r2SCAN+rVV10 gives alpha-PbO (P4/nmm) an average on-site IFC (Pb) of 155 N/m and an average on-site IFC (O) of 124 N/m.
HSE predicts that a zinc atom occupying a tin lattice site paired with a zinc atom occupying a tin lattice site (Zn<sub>Sn</sub>–Zn<sub>Sn</sub>) in tetragonal rutile SnO<sub>2</sub> (remark: the host may rearrange around Zn_Sn–Zn_Sn(0); the host may rearrange around Zn_Sn–Zn_Sn(-1)) has an acceptor ionization energy (-/0) of 1.27 eV and an E<sub>CBM</sub> - E(-/0) of 1.57 eV.
r²SCAN predicts that Nb2Se3 (P21/m) has a total magnetic moment per atom of 0.0 μ_B/atom.
r²SCAN predicts that α-CuAlCl<sub>4</sub> (remark: signs depend on the cell's orientation) has a linear electro-optic coefficient r<sub>63</sub> of -1.35 pm/V and a linear electro-optic coefficient r<sub>41</sub> of -1.29 pm/V.
HSE06 + spin-orbit coupling gives holes in CaZn2F6 (P-31m) a thermopower S with 1e+18 carriers/cm³ at 900 K of 866 μV/K, a thermopower S with 1e+19 carriers/cm³ at 900 K of 668 μV/K, a thermopower S with 1e+20 carriers/cm³ at 900 K of 469 μV/K and a thermopower S with 1e+21 carriers/cm³ at 900 K of 271 μV/K.
r²SCAN gives Ni<sub>4</sub>Ga<sub>3</sub>Ge (R3, rhombohedral) a cell volume per atom of 12 Å^3/atom.
r2SCAN+U predicts that AlTaVO<sub>6</sub> (P4<sub>2</sub>nm, tetragonal) has an E<sub>hull</sub> of 24 meV atom⁻¹, a mass per unit volume of 6.48 g/cm^3 and a formation energy with SOC of -3.002 eV per atom.
r²SCAN predicts that In4BiS3 (I4/mmm) (at 1.5 GPa) has a cell parameter a of 5.822 Å, a lattice parameter c of 11.34 Å, a mass per unit volume of 6.603 g/cm^3, an average nearest-neighbor distance ⟨d<sub>NN</sub>⟩ of 2.788 Å, a distance from indium to the closest atom in its first coordination shell of 2.683 Å and a maximum distance from In to its first-shell neighbors of 2.989 Å.
r²SCAN gives Ba<sub>2</sub>Zr<sub>3</sub>O<sub>8</sub> (C2/m, monoclinic) (at 300 K) a frequency at 50% cumulative lattice thermal conductivity of 50 cm-1 and a frequency at 90% cumulative lattice thermal conductivity of 158 cm-1.
an independent-particle absorption spectrum (r2SCAN+rVV10, shifted to HSE06's gap) predicts that DySF (P4/nmm, tetragonal) (remark: 4f levels left out) has a calculated absorption onset relative to the band gap of 0.46 eV, a Δn(589 nm) of 0.246 and a real refractive index (589 nm) of 2.43.
r²SCAN predicts that PtAuZn6 (C2/m) has a cell volume per atom of 15 Å^3/atom.
r2SCAN + spin-orbit coupling predicts that holes in cubic antiperovskite PdCu<sub>3</sub>N (remark: The undoped crystal's own electrons and holes change the coefficient by 10 μV/K or more up to 10²⁰ per cm³ at 300 K, up to 10²¹ at 600 K and up to 10²¹ at 900 K, and the second set's often at heavier doping and lower temperature too. Those values, of which some even have their sign reversed, hang on the overlap, and on giving electrons and holes the same relaxation time. r2SCAN can close a real gap. HSE06 gives these bands no gap) has a thermopower S with 1e+18 carriers/cm³ at room temperature of 23 μV/K, a thermopower S with 1e+19 carriers/cm³ at room temperature of 24 μV/K, a thermopower S with 1e+20 carriers/cm³ at room temperature of 36 μV/K and a thermopower S with 1e+21 carriers/cm³ at room temperature of 24 μV/K.
r²SCAN predicts that Ti<sub>2</sub>VGe (P4/mmm, tetragonal) has a largest spin magnetic moment in an atom-centered sphere of 1.48 μ_B.
r²SCAN predicts that CuAsO<sub>4</sub> (C2/c, monoclinic) has a cell volume per atom of 13 Å^3/atom.
r2SCAN + spin-orbit coupling gives VNi14Ga (P4/mmm) a magnetocrystalline anisotropy K of 0.33 MJ/m³, an anisotropy energy E<sub>ani</sub> of 0.027 meV per magnetic atom, an anisotropy field of 1.9 T, a hardness parameter κ of 1.45, a theoretical maximum energy product of 39 kJ/m³ and a spin magnetisation of 0.44 T.
r²SCAN gives ordered Sr<sub>0.5</sub>Ca<sub>0.5</sub>Mg<sub>15</sub>O<sub>16</sub> (P4/mmm, tetragonal) an E<sub>hull</sub> of 58 meV atom⁻¹, an atomisation energy per atom of 5.21 eV per atom and a mass per unit volume of 3.65 g/cm^3.